Calculated properties

monoclinic silver sulphite in P2₁/c, No. 14, holes by HSE06+SOC => peak thermoelectric power factor per relaxation time at 300 K 9.8 ×10¹⁰ W/(m K² s), peak thermoelectric power factor per relaxation time at 600 K 21 ×10¹⁰ W/(m K² s), peak thermoelectric power factor per relaxation time at 900 K 28 ×10¹⁰ W/(m K² s)